Compound & Symmetry & Method & Remark & Result \\
\hline
cubic AlMgPdPt & F-43m & r2SCAN & - & cell volume V (Z = 4) 236.8 Å³ \\
tetragonal CaO6PbSn2 & I-42m & MACE-MPA-0 (machine-learned potential) & - & cell volume V (20 atoms) 268.9 Å³ \\
tetragonal CuF4Li2 & P4122 & r2SCAN+U & - & cell volume V (28 atoms) 286.7 Å³ \\
hexagonal As3Be4Cu & P-6m2 & PBEsol & - & cell volume V (8 atoms) 115.3 Å³; volume per atom 14.41 Å³ \\
tetragonal LiOPrS & P4/nmm & PBEsol & - & cell volume V (8 atoms) 128.3 Å³ \\
K2Sn3Te5 & C2/m & HSE06 & - & cell volume V 760.0 Å³; number of atoms in the cell 20 \\
hexagonal DyRh3Si2 & P6/mmm & r2SCAN & - & cell volume V 94.86 Å³; number of formula units Z 1 \\
NaCuTe2 & P4/nmm & r2SCAN & - & cell volume V 207.0 Å³; number of atoms in the cell 8 \\
trigonal AlO3Y & P3m1 & PBEsol & - & cell volume V 59.08 Å³; number of atoms in the cell 5; volume per atom 11.82 Å³ \\
orthorhombic nickel digermanide & Pnnm & HISS & - & cell volume V (6 atoms) 89.66 Å³ \\
orthorhombic CaH5Ti & Imma & SevenNet-0 (machine-learned potential) & doubtful: it relaxed to a cell whose proportions differ from the given one's by over 8% & cell volume V 304.6 Å³; number of atoms in the cell 28 \\
orthorhombic BaI4Sr & P212121 & r2SCAN+rVV10 & - & cell volume V 1044 Å³; number of formula units Z 4 \\
Li2AuGa & F-43m & r2SCAN & - & cell volume V (Z = 4) 235.0 Å³ \\
monoclinic bismuth orthoborate & P21/c & PBEsol & - & cell volume V (20 atoms) 260.0 Å³ \\
orthorhombic strontium titanate & Ima2 & r2SCAN & - & cell volume V 239.0 Å³; number of formula units Z 4 \\
hexagonal mercury selenide & P63/mmc & PBEsol & - & cell volume V 112.3 Å³; number of atoms in the cell 4 \\
MgZn3Sn2Si2N8 & C2 & PET-MAD-S 1.6 (machine-learned potential) & - & cell volume V 380.0 Å³; number of formula units Z 2 \\
orthorhombic C3Nb2Zr & Immm & HSE06 & - & cell volume V (Z = 2) 138.9 Å³ \\
tetragonal PbSn3 & I-42d & PET-MAD-S 1.6 (machine-learned potential) & - & cell volume V 465.5 Å³; number of formula units Z 4 \\
orthorhombic Ca4Cu5P6 & Cmcm & r2SCAN & - & cell volume V (60 atoms) 1061 Å³ \\
orthorhombic AsCdNa & Pnma & r2SCAN & - & cell volume V 270.6 Å³; number of atoms in the cell 12 \\
CuAu-ordered AsGa2P & - & PBEsol & - & cell volume V 85.35 Å³; number of formula units Z 1; volume per atom 21.34 Å³ \\
orthorhombic Cs2CuF6Tl & Cmmm & r2SCAN+rVV10 & - & cell volume V (40 atoms) 713.2 Å³ \\
monoclinic O4PtZr & P21/c & r2SCAN & - & cell volume V (Z = 4) 287.3 Å³ \\
LiMgSbO4 & P4122 & r2SCAN & - & cell volume V 312.5 Å³; number of atoms in the cell 28 \\
tetragonal AgAuMg6 & I4/mmm & PBEsol & - & cell volume V (16 atoms) 306.0 Å³ \\
L12 Ga3Sc & - & r2SCAN & - & cell volume V 67.82 Å³; number of atoms in the cell 4 \\
Ga5As3Se3 & Pmm2 & r2SCAN & - & cell volume V 264.8 Å³; number of formula units Z 1; volume per atom 24.07 Å³ \\
orthorhombic F6Mn2Sr & Pnma & r2SCAN+U & - & cell volume V 517.3 Å³; number of atoms in the cell 36 \\
hexagonal Cu10GdSr & P6/mmm & SevenNet-0 (machine-learned potential) & - & cell volume V 186.6 Å³; number of formula units Z 1 \\
triclinic BrCl2Ti & P1 & r2SCAN+D3(BJ)-ATM & - & cell volume V 201.7 Å³; number of atoms in the cell 8 \\
hexagonal BFe6Si2 & P-62m & r2SCAN & - & cell volume V 96.21 Å³; number of atoms in the cell 9; volume per atom 10.69 Å³ \\